First-principles data

formula	space group	functional	result
Ga2NiPr	Cmmm	r²SCAN	4p orbital population per Ga atom (occupied states) 2.3; gallium 4p band centre (filled states only, Fermi level at zero) -2.47 eV
CaRu2Ta	P4/mmm	r²SCAN	5d orbital population per Ta atom (occupied states) 3.7; tantalum 5d band centre (filled states only, Fermi level at zero) -2.98 eV; 4d orbital population per Ru atom (occupied states) 7.6; ruthenium 4d band centre (filled states only, Fermi level at zero) -2.05 eV